First-principles data

With PBE+D3(BJ), we obtain for B2AsBi (space group P-4m2, no. 115) a volume of the conventional unit cell of 67.41 Å³, a number of formula units Z of 1 and a volume per atom of 16.85 Å³.
Calculations on CrFeNi2 (space group P4/mmm, no. 123) with r2SCAN meta-GGA yield a volume of the conventional unit cell of 45.68 Å³ and a number of atoms in the cell of 4.